Simulation summary

formula & space group & functional & result \\
\hline
black P₂Zn & - & r2SCAN meta-GGA & valence band edge slope dE_v/dT at 300 K with fixed lattice parameters 0.11 meV/K; VBM ZPR (fixed lattice) 26 meV; valence band edge shift at 300 K (fixed lattice) 46 meV \\
Ge₃O₈Si & P3₂21, trigonal & r2SCAN meta-GGA & valence band edge slope dE_v/dT at 300 K with fixed lattice parameters 0.65 meV/K; VBM ZPR (fixed lattice) 462 meV; valence band edge shift at 300 K (fixed lattice) 586 meV \\
InMg₂NbO₆ & R3, rhombohedral & r2SCAN meta-GGA & valence band edge slope dE_v/dT at 300 K with fixed lattice parameters 0.40 meV/K; VBM ZPR (fixed lattice) 295 meV; valence band edge shift at 300 K (fixed lattice) 355 meV \\
monoclinic Cu₂GeS₃ & Cc, monoclinic & r2SCAN meta-GGA & valence band edge slope dE_v/dT at 300 K with fixed lattice parameters -0.06 meV/K; VBM ZPR (fixed lattice) 6 meV; valence band edge shift at 300 K (fixed lattice) -12 meV \\
calciotantite (CaO₁₁Ta₄) & - & r2SCAN meta-GGA & temperature coefficient of the conduction band edge at 300 K (fixed lattice) -0.18 meV/K; fixed-lattice zero-point renormalisation of the conduction band edge -290 meV; electron–phonon renormalisation of the conduction band minimum at 300 K with fixed lattice parameters -322 meV \\
corundum-type Mg₄O₉Ta₂ & - & r2SCAN meta-GGA & valence band edge slope dE_v/dT at 300 K with fixed lattice parameters 0.52 meV/K; VBM ZPR (fixed lattice) 396 meV; valence band edge shift at 300 K (fixed lattice) 474 meV \\
wolframite InO₄Ta & P2/c, monoclinic & r2SCAN meta-GGA & temperature coefficient of the conduction band edge at 300 K (fixed lattice) -0.22 meV/K; fixed-lattice zero-point renormalisation of the conduction band edge -202 meV; electron–phonon renormalisation of the conduction band minimum at 300 K with fixed lattice parameters -237 meV \\